DFT results

We ran r²SCAN on Na6ZnS4 [P63mc] and found that its mean electron mass is 0.31 m_e.
When wurtzite-derived zinc silicon nitride is calculated with HSE06 with spin-orbit coupling where it matters, over all directions, the mean electron mass is 0.36 m_e.
When AlNaCs2Cl6 [Fm-3m] is calculated with r2SCAN+rVV10, the mean electron mass is 0.46 m_e.
When 2H-tungsten diselenide ([1-100], [11-20] shear strain component = +3.38%) is calculated with GGA-PBEsol (remark: doubtful), the mean electron mass is 0.50 m_e.
We ran r2SCAN+rVV10 on C4HCl2NO2 [P21/c] and found that its mean electron mass is 3.20 m_e.
When n-decane (C10H22) is calculated with r2SCAN+D3(BJ), the mean electron mass is 2.63 m_e.
We ran GGA-PBEsol on BaSiSe3 [C2/m] (remark: doubtful) and found that its mean electron mass is 0.70 m_e.
When eriochalcite (H4CuO2Cl2) (at 2.5 GPa) is calculated with r2SCAN+D3(BJ) (remark: doubtful), the mean electron mass is 2.30 m_e.